Simulation summary

Formula & Symmetry & Case & Method & Remark & Result & lab value \\
\hline
La2TiO5 & #62 & - & evGW0 from r²SCAN & - & lowest direct quasiparticle bandgap at the evGW₀ level 6.33 eV & - \\
CuYSe2 & P3m1 & - & optB88-vdW & - & average volume per atom 26.9 Å3/atom & - \\
CaPtGa2 & #63 & - & DFT (r2SCAN) & - & ρλ figure of merit along the worst transport axis 18.5 ×10⁻¹⁶ Ω m² & - \\
MgZnO2 & #59 & - & DFT (LDA) & - & calculated bandgap 2.74 eV & Mg0.5Zn0.5O (alloy): band gap = 4.5 eV (film) \\
Mg2CrV3O8 & #148 & - & r²SCAN+U & - & effective mass of electrons 10.00 m₀ & - \\
Cu2Mn3V(PO4)6 & #1 & - & r²SCAN+U & - & average volume per atom 11.8 Å3/atom & - \\
Mg5Ag2Ga12 & C2/m & - & DFT (r2SCAN) & - & average volume per atom 18.4 Å3/atom & - \\
TiRhAs & #216 & holes & r²SCAN + spin-orbit coupling & The undoped crystal's own electrons and holes change the coefficient by 10 μV/K or more up to 10¹⁸ per cm³ at 900 K, and the second set's often at heavier doping and lower temperature too. Those values hang on the gap, and on giving electrons and holes the same relaxation time. r2SCAN usually makes a gap too narrow. HSE06 gives these bands a gap of 1.59 eV & Seebeck coefficient S at T = 900 K and doping concentration 1e+18 cm⁻³ 460 uV/K; Seebeck coefficient S at T = 900 K and doping concentration 1e+19 cm⁻³ 550 uV/K; Seebeck coefficient S at T = 900 K and doping concentration 1e+20 cm⁻³ 361 uV/K; Seebeck coefficient S at T = 900 K and doping concentration 1e+21 cm⁻³ 188 uV/K & - \\
CoMn2O6 & #12 & - & r²SCAN+U+rVV10 shifted to the HSE06 gap & - & RI (long-wavelength limit) 2.59; electronic contribution to the dielectric constant 6.69; n at 589 nm 2.79; optical anisotropy Δn in the long-wavelength limit 0.560; Δn at 589 nm 0.660; Abbe number 9.2 & - \\
Cu5Si3 & C2/m & - & DFT (r2SCAN) & - & theoretical density 6.36 g/cc; decomposition energy ΔEd (compound minus competing phases) 58 meV/atom; cohesive energy 4.19 eV/atom; D(EF) 0.24 per eV per atom & - \\
Ba3ZnB5O10(PO4) & #31 & - & DFT (r2SCAN) & - & vibrational Helmholtz energy A_vib at 50 K 100 meV/atom; vibrational Helmholtz energy A_vib at 100 K 98 meV/atom; vibrational Helmholtz energy A_vib at 200 K 90 meV/atom; vibrational Helmholtz energy A_vib at 298 K 75 meV/atom; vibrational Helmholtz energy A_vib at 600 K 1 meV/atom; vibrational Helmholtz energy A_vib at 1000 K -147 meV/atom & - \\
V2GaC (0001) on top of Cu (111), coincidence cell 3 & - & - & r²SCAN+rVV10 & - & work per unit area to separate the interface into two free surfaces 4.27 J/m²; shortest nearest-neighbor distance across the interface 2.40 angstrom; contact potential difference 0.0160 eV & - \\
Al4(P2S6)3 & #5 & - & r²SCAN+rVV10 & - & phonon cutoff frequency 639 1/cm; mean phonon frequency 293 1/cm; Debye temperature from the first moment of the phonon density of states 562 K; maximum phonon gap 54 1/cm; ZPVE 54.5 meV/atom; cv at 298 K 0.664 J/(g K) & - \\
Mg4Rh3Pd & I4/mmm & - & DFT (r2SCAN) & - & interband part of Im ε(ω) at a photon energy of 3 eV 8.8; interband part of Im ε(ω) at a photon energy of 5 eV 5.3 & - \\
IrAuSn4(101) & #123 & 11.3 Å slab & HISS & - & D(E) averaged from about 0.2 eV below to about 0.2 eV above EF 0.317 states/eV per atom & - \\
Ir3Si4(001) & #62 & outermost layer Ir, subsurface Si and IrSi & DFT (r2SCAN) & - & outward displacement of the outermost Ir atoms relative to the slab centre -0.35 angstrom & - \\